First-principles data

L12 Ag3Au (Pm-3m) by WC => unit-cell volume (4 atoms) 67.76 Å³